{"compound": "Hf2NiPtSi4", "space_group": "Pm", "system": "+0.75% isotropic strain within the (001) plane", "method": "PBEsol", "computed band gap E_g [eV]": 0.00}
{"compound": "AgVO2(SeO3)", "space_group": "Pbcm", "method": "GW (G₀W₀@r²SCAN)", "computed band gap E_g [eV]": 2.19}
{"compound": "LiY2NbO6", "space_group": "P21/c", "method": "r2SCAN", "computed band gap E_g [eV]": 4.07}
{"compound": "Cu3Mo13", "space_group": "Amm2", "method": "HISS", "computed band gap E_g [eV]": 0.00}
{"compound": "Ag3Au4In2", "system": "thin film exposing the (001) face, about 8 Å thick, orientation given in the ordered crystal's axes, with tin in place of the outermost silver", "method": "HSE06", "computed band gap E_g [eV]": 0.00}
{"compound": "AsSbSeSn", "space_group": "R3m", "method": "HSE06", "computed band gap E_g [eV]": 1.33}
{"compound": "Cl2PtS6", "space_group": "P-1", "method": "HSE06", "computed band gap E_g [eV]": 2.58}
{"compound": "AlMgRbSb2", "space_group": "C2/m", "method": "HSE06", "computed band gap E_g [eV]": 1.34}
{"compound": "NiAs-type ScTe", "space_group": "P63/mmc", "system": "+2.25% shear strain between [1-100] and [11-20]", "method": "MS0", "computed band gap E_g [eV]": 0.00}
{"compound": "Mg2Fe7O12", "space_group": "C2/c", "method": "HSE06", "computed band gap E_g [eV]": 1.41}
{"compound": "Ba2LaMnTe5", "space_group": "Cmc21", "method": "HSE06", "computed band gap E_g [eV]": 0.72}
{"compound": "Ag3NbS2TeSe", "space_group": "Cm", "system": "-1% biaxial strain in the (001) plane", "method": "WC", "computed band gap E_g [eV]": 1.30}
{"compound": "Cs3KSb2O5", "space_group": "Cm", "method": "HSE06", "computed band gap E_g [eV]": 3.96}
{"compound": "MnMoNbV", "space_group": "P42/mmc", "method": "PBEsol", "computed band gap E_g [eV]": 0.00}
{"compound": "CdIBr", "space_group": "P3m1", "method": "HSE06", "computed band gap E_g [eV]": 3.18}
{"compound": "FeLaO3", "space_group": "Cmcm", "method": "HSE06", "computed band gap E_g [eV]": 3.14}